Simulation summary

- SnSe3 (P1): r2SCAN+rVV10 density 5.41 g/cm³, energy above competing phases 18 meV/atom, cohesive energy 3.21 eV/atom
- SrIn2As2 (P63/mmc), (20-21) surface: r2SCAN+rVV10 surface energy 0.85 J/m²
- CaAgIn (P-62m): r2SCAN meta-GGA interband ε2 (3 eV) 7.9, interband ε2 (5 eV) 3.2
- CsInAl<sub>2</sub>I<sub>8</sub> (R-3): r2SCAN+rVV10 energy above hull 12 meV/atom, cohesive energy 2.81 eV/atom, density 4.20 g/cm³, formation energy with spin-orbit coupling -0.910 eV/atom
- shandite-type Pd<sub>3</sub>Pb<sub>2</sub>Se<sub>2</sub>: r2SCAN meta-GGA shear modulus 19.4 GPa, Young's modulus 53.0 GPa, Poisson ratio 0.36, density 9.73 g/cm³, hydrostatic bulk modulus 62.9 GPa, universal anisotropy index 0.83; vs measured: Pd3Pb2Se2 (phase not stated): density = 10.131 g/cm³ (calculated from X-ray cell)
- rutile chromium dioxide (P4<sub>2</sub>/mnm): r2SCAN+D3 formation energy -2.21 eV per atom; vs measured: formation enthalpy = -598 kJ/mol (298 K)
- NaMgIn(SO<sub>4</sub>)<sub>3</sub> (R3c): r2SCAN meta-GGA energy above hull 0.0 meV/atom, cohesive energy 4.53 eV/atom, density 3.08 g/cm³
- BN (Fmm2): r2SCAN+rVV10 and r2SCAN electron Frohlich coupling 0.437, electron polaron binding 78 meV, electron polaron mass 0.52 m_e, hole Frohlich coupling 0.566, hole polaron binding 100 meV, hole polaron mass 1.0 m_e
- BaMg<sub>5</sub>As<sub>4</sub> (P-3m1), O<sub>As</sub> defect, site 2d at 1/3 2/3 0.39: HSE06 hybrid DFT transition level above valence band (+1/0) 1.37 eV, transition level below conduction band (+1/0) 0.02 eV
- In<sub>3</sub>BP<sub>3</sub>Sb (Amm2): AK13 calculated smallest direct gap 0.928 eV
- Hf2InN (P63/mmc), interstitial B: r2SCAN meta-GGA volume that one added B atom takes up 6.3 Å³, change of the cell's net moment with one B atom added 0.00 μB
- Zr4C2SbSe (P-6m2), 121Sb Mössbauer spectrum: r2SCAN meta-GGA isomer shift against InSb (Sb) 0.31 mm/s, quadrupole coupling (Sb) 8.56 mm/s, field gradient Vzz (Sb) -19.5 ×10²¹ V/m², field gradient's asymmetry (Sb) 0.00
- Mo<sub>5</sub>Cr<sub>11</sub> (Pm): r2SCAN meta-GGA states at the Fermi level 0.22 per eV per atom
- ZrCuSiAs-type LaZnAsO (P4/nmm), As on O's site, in the growth that favours it most: r2SCAN with HSE06 band edges (remark: further charges may be stable) formation energy with Fermi level at valence band top (charge +1) 3.72 eV, formation energy with Fermi level at valence band top (charge -1) 4.82 eV
- inverse Heusler Fe<sub>2</sub>CoSi (F-43m), +1.5% biaxial strain in the (001) plane, other dimensions held: r2SCAN meta-GGA lowest optical phonon at the zone centre (negative if imaginary) 253.7 cm⁻¹
- Sr<sub>3</sub>CaMg<sub>4</sub> (P4/mmm): r2SCAN meta-GGA bulk modulus 22 GPa
- Ba12CoHf10NbO36 (R3m), (10-17) surface, no spin: r2SCAN+rVV10 surface energy 1.45 J/m²
- HfTiMnPt (P4mm): DFT (PBEsol) formation energy -0.62 eV per atom
- In<sub>6</sub>WO<sub>12</sub> (R-3), In<sub>i</sub> defect: DD-RSH-CAM (remark: further charges may be stable) emission width at 300 K (hole capture at charge +2) 0.71 eV
- BaSrCa<sub>2</sub>Ag<sub>4</sub> (R-3m): r2SCAN meta-GGA nearest neighbours (Ca–Ag) 3.23 Å, nearest neighbours (Sr–Ag) 3.24 Å, nearest neighbours (Ba–Ag) 3.37 Å
- Pm-3m TaIr3(111) on R-3m Sb(0001), fit 2: r2SCAN+rVV10 work of separation 2.05 J/m², shortest distance across 2.54 Å, contact potential 1.01 eV
- SrAgIn<sub>2</sub>Sn (I4mm): r2SCAN meta-GGA bulk modulus 50 GPa
- LiPb<sub>2</sub>B<sub>5</sub>O<sub>10</sub> (P2<sub>1</sub>/m): r2SCAN meta-GGA elastic constant (C44) 29.5 GPa, elastic constant (C55) 15.5 GPa, elastic constant (C66) 34.4 GPa, elastic constant (C15) 5.3 GPa, elastic constant (C25) 4.9 GPa, elastic constant (C35) -5.7 GPa
- Bi<sub>14</sub>Mo<sub>5</sub>O<sub>36</sub> (C2): r2SCAN meta-GGA electronic permittivity 5.34, ionic permittivity 32.0, refractive index 2.31, birefringence 0.013, reflectance below the gap 0.157, electronic polarisability 118 Å³ per formula unit